DFT results

a model fitted to full electron-phonon transport (PBEsol, on bands fitted to HSE06's) gives tetragonal Ba₂CuScO₄ (P4/mmm) a best power factor with electrons, as a mean over directions, by a model fitted to full matrix elements of 4.3 μW/(cm K²).
a model fitted to full electron-phonon transport (PBEsol, on bands fitted to HSE06's) gives tetragonal BaZrN₂ (P4/nmm) a best power factor with electrons, as a mean over directions, by a model fitted to full matrix elements of 7.2 μW/(cm K²).